Calculated properties

With DFT-r2SCAN, we obtain for tetragonal Ga1 Mn3 Pd12 in P4/mmm, no. 123 a Mn 3d PDOS at E_F (states/eV/Mn atom) of 0.24, a Pd 4d PDOS at E_F (states/eV/Pd atom) of 0.90, a Ga 4s PDOS at E_F (states/eV/Ga atom) of 0.14 and a Ga 4p PDOS at E_F (states/eV/Ga atom) of 0.24.
Calculations on orthorhombic Rh3 Te2 in Ibam, no. 72 with DFT-r2SCAN yield a Rh 4d PDOS at E_F (states/eV/Rh atom) of 0.80, a Te 5s PDOS at E_F (states/eV/Te atom) of 0.045 and a Te 5p PDOS at E_F (states/eV/Te atom) of 0.31.
With DFT-r2SCAN, we obtain for HfPtSi in Pnma a Hf 5d PDOS at E_F (states/eV/Hf atom) of 0.12, a Pt 5d PDOS at E_F (states/eV/Pt atom) of 0.043 and a Si 3p PDOS at E_F (states/eV/Si atom) of 0.027.
With DFT-r2SCAN, we obtain for tetragonal Al1 Mn1 Pt2 in P4/mmm, no. 123 a Pt 5d PDOS at E_F (states/eV/Pt atom) of 0.13, a Mn 3d PDOS at E_F (states/eV/Mn atom) of 0.15 and an Al 3p PDOS at E_F (states/eV/Al atom) of 0.19.